Calculated properties

PBEsol+DMFT run on tetragonal iron diantimonide (FeSb2) in I4/mcm, tetragonal finished: electronic heat capacity coefficient γ = 63.90 mJ/(mol K²)
PBEsol+DMFT run on Zr3Ir2RhGa3 in P-62m, (10-10) surface, 6.2 Å film finished: electronic heat capacity coefficient γ = 24.390 mJ/(mol K²)
r2SCAN meta-GGA run on tetragonal Pd7InGa2 in I4/mmm, tetragonal finished: energy above hull = 58 meV/atom, cohesive energy = 4.21 eV/atom, states at Fermi level = 0.22 per eV per atom, unenhanced Sommerfeld coefficient = 5.1 mJ/(mol K²), density = 10.26 g/cm³
r2SCAN meta-GGA run on orthorhombic Ba3Pd2Ag3 in Cmcm, orthorhombic finished: energy above hull = 30 meV/atom, cohesive energy = 3.27 eV/atom, states at Fermi level = 0.35 per eV per atom, unenhanced Sommerfeld coefficient = 6.56 mJ/(mol K²), density = 6.59 g/cm³